formula, space group, method, remark, ΔE_mix vs. Aem2 AuHS and Aem2 AuHSe [meV/atom]
Au4H4Se3S, Cm, rev-vdW-DF2, doubtful: it includes the strain energy of another functional's geometry, 6.301